Calculated properties

compound; space group; case; functional; cleavage energy Ecl [J/m^2]
HfS2Se2Sn; Cm, no. 8; two-dimensional structure, 2 layers; LDA; 0.26
tetradymite-type Bi2Se2Te; -; two-dimensional structure, 3 layers; PBE+D3(BJ); 0.43
ordered NiSe0.5Te0.5; R3m, no. 160; two-dimensional structure, 2 layers; PBE+D3(BJ); 0.81
1T-hafnium(IV) selenide; -; two-dimensional structure, 2 layers; PBE+D3(BJ); 0.45
2H-SnS2; P-3m1; sheet, 3 layers; r²SCAN+D3(BJ); 0.29
LiPO2H2; C2/m; sheet, 1 layer; PBE+D3(BJ); 0.23
BN (boron nitride); P-6m2, no. 187; two-dimensional structure, 3 layers; rev-vdW-DF2; 0.38
CuI (copper monoiodide); P3m1, no. 156; two-dimensional structure, 1 layer; r²SCAN+D3(BJ); 0.28
monoclinic molybdenum(IV) telluride; -; two-dimensional structure, 1 layer; PBE+D3(BJ); 0.58
GeSb2Se4; R3m, no. 160; two-dimensional structure, 1 layer; LDA; 0.34
Hf2S5SeTa; Cm, no. 8; two-dimensional structure, 2 layers; PBE+D3(BJ); 0.48
CaH2O2; P-3m1; sheet, 1 layer; vdW-DF-cx; 0.54
InGaS2; P63mc; sheet, 4 layers; rVV10; 0.33
AsClLuTl; R3m, no. 160; two-dimensional structure, 4 layers; PBE+D3(BJ); 0.33
HgPSe3; C2/c, no. 15; two-dimensional structure, 2 layers; PBE+D3(BJ); 0.36
MoS6W2; Cm, no. 8; two-dimensional structure, 2 layers; PET-MAD-S 1.6+D3(BJ) (machine-learned potential); 0.53